Simulation summary

| Formula | Symmetry | Method | Result |
|---|---|---|---|
| hexagonal IrPdSi | P-62m, hexagonal | DFT (PBEsol) | volume of the unit cell (Z = 3) 125.9 Å³ |
| monoclinic ordered Sn0.5Ge0.5Se2 | C2/m, monoclinic | HSE06+D3(BJ) | conventional cell volume 276.2 Å³; number of atoms in the cell 12; volume per atom 23.01 Å³ |
| InAlSe2 | C2/c | r²SCAN+rVV10 | unit cell volume (16 atoms) 418.5 Å³ |
| monoclinic O7P2V2 | P21/c, monoclinic | r²SCAN+U | unit cell volume (Z = 2) 244.2 Å³ |
| rhombohedral MgO12P3ScTi | R3c, rhombohedral | r²SCAN+U | volume of the unit cell (hexagonal axes, 108 atoms) 1337 Å³; volume per atom 12.38 Å³ |
| orthorhombic AlAs4In5Sb2 | Pmm2, orthorhombic | TM | unit cell volume (12 atoms) 349.3 Å³ |
| Cu8As2P | Immm | DFT (r2SCAN) | unit cell volume (Z = 2) 291.1 Å³ |
| BaNi4O8 | R-3m | r²SCAN+U | cell volume (hexagonal axes, 39 atoms) 532.4 Å³ |